Calculated properties

Formula  Symmetry  Method  Elastic constant (C11) [GPa]  Elastic constant (C12) [GPa]  Elastic constant (C13) [GPa]  Elastic constant (C22) [GPa]  Elastic constant (C23) [GPa]  Elastic constant (C33) [GPa]
Sc3Pd7Si4  C2/m  r2SCAN meta-GGA  221  121  113  202  128  232